DFT results

formula	symmetry	functional	remark	total magnetic moment per formula unit [μB]
InRuCa3P4	No. 129	r2SCAN	the magnetic order is undecided	0.27
ZnFeTi6	No. 139	r2SCAN	-	0.6
Rb2NaP	Cmcm	HSE06	-	0.00
TiDyO3Cl	No. 12	r2SCAN	4f moments left out	0.00
CaHgUBr6	P-31c	r²SCAN+rVV10	-	2.00
PdCoPt	No. 156	PBE	other calculations of this phase find no net moment	2.59
L12 Pt3Ni	-	r2SCAN	doubtful; other calculations of this phase find no net moment	1.79
Pt4Pd2Er2B	No. 123	r2SCAN	4f moments left out	0.00
SnP2S6	No. 5	r²SCAN+rVV10	-	0.00
perovskite CuKF3	No. 140	PBE0	in its own antiferromagnetic order	0.00
IrAgNiCo	No. 25	PBEsol	another spin order may be lower	2.59
GaCo2Ge2	No. 164	r2SCAN	-	0.00